First-principles data

| formula | symmetry | theory | result |
|---|---|---|---|
| delta-Er2S3 | P21/m | revPBE+D3 | conventional cell volume (Z = 6) 670.2 Å³ |
| BaBrHO | P3m1 | PBEsol | conventional cell volume (Z = 1) 84.45 Å³ |
| Co5Ru3Sn11Te13 | P-1 | r2SCAN | volume of the unit cell (Z = 2) 1578 Å³ |
| AgAl2Cu2 | P3m1 | PBEsol | unit-cell volume 74.23 Å³; number of atoms in the cell 5 |
| Li2SbTe9 | P-3m1 | r2SCAN+rVV10 | cell volume V (Z = 1) 357.6 Å³ |
| CdHgSe2 | P-4m2 | PBE | conventional cell volume 120.8 Å³; number of formula units Z 1 |
| Hf3In2Ta3 | I4mm | r2SCAN+SOC | unit cell volume 323.4 Å³; number of atoms in the cell 16 |
| AgCu4Hf | F-43m | MACE-MPA-0 (machine-learned potential) | volume of the conventional unit cell (Z = 4) 339.2 Å³ |
| I2La2P | P-3m1 | r2SCAN+rVV10 | unit cell volume (Z = 1) 176.5 Å³; volume per atom 35.30 Å³ |
| N2NbTa | P3m1 | PBEsol | conventional cell volume (4 atoms) 51.33 Å³; volume per atom 12.83 Å³ |
| C2SiTi | P63mc | PBEsol | volume of the unit cell (Z = 2) 92.60 Å³ |
| Ba3BrNO | P3m1 | r2SCAN+rVV10 | unit-cell volume (Z = 1) 157.5 Å³ |
| AgAl4Cu2 | R-3m | HISS | unit cell volume (hexagonal axes, 21 atoms) 352.8 Å³; volume per atom 16.80 Å³ |
| CuKS2Zn | I-4m2 | r2SCAN+rVV10 | volume of the unit cell (Z = 2) 195.0 Å³ |
| Mo | - | AM05 | unit cell volume 30.58 Å³; number of atoms in the cell 2; volume per atom 15.29 Å³ |
| AsCdFSr | P4/nmm | r2SCAN+rVV10 | volume of the conventional unit cell (8 atoms) 166.1 Å³; volume per atom 20.76 Å³ |
| RuIr | P-6m2 | optB88-vdW | cell volume V 28.50 Å³; number of formula units Z 1; volume per atom 14.25 Å³ |
| InN | - | PBEsol | conventional cell volume 61.64 Å³; number of formula units Z 2; volume per atom 15.41 Å³ |
| Nb5P6Ta | P-6 | r2SCAN | cell volume 216.4 Å³; number of atoms in the cell 12; volume per atom 18.03 Å³ |
| Rb3ScNp2O9 | P-3m1 | r2SCAN | unit cell volume (15 atoms) 224.6 Å³ |
| AlFeZr | Imma | r2SCAN | volume of the conventional unit cell (Z = 4) 194.2 Å³ |
| Co3Ni2GeSi4 | Amm2 | PBEsol | cell volume V 218.9 Å³; number of formula units Z 2 |
| Ca3La2Si10 | R-3m | r2SCAN | unit cell volume (hexagonal axes) 1033 Å³; number of atoms in the cell 45 |
| Li2InPb | Fm-3m | r2SCAN | unit cell volume 330.6 Å³; number of formula units Z 4; volume per atom 20.66 Å³ |
| Cl5Ga3O | P-1 | r2SCAN+rVV10 | cell volume 460.1 Å³; number of formula units Z 2 |
| As2Sc4Se3 | C2/m | SG4 | unit cell volume (18 atoms) 394.9 Å³; volume per atom 21.94 Å³ |
| Pd3Mg3Al2 | Pmm2 | PET-OMat-S (machine-learned potential) | unit cell volume 132.1 Å³; number of formula units Z 1; volume per atom 16.51 Å³ |
| W4NiSi8P16 | R3m | r2SCAN+rVV10 | unit cell volume (hexagonal axes) 1567 Å³; number of formula units Z 3; volume per atom 18.01 Å³ |
| C3Ge8Sn | Pmm2 | r2SCAN | unit-cell volume 217.7 Å³; number of formula units Z 1 |
| Ba2Ga3Si | P6/mmm | r2SCAN | unit cell volume 333.7 Å³; number of formula units Z 2; volume per atom 27.81 Å³ |
| Ti2O | P42/mnm | PBEsol | conventional cell volume (6 atoms) 71.76 Å³ |
| Ag2Cl6NaTl | R3 | HSE06 | cell volume (hexagonal axes) 766.3 Å³; number of formula units Z 3 |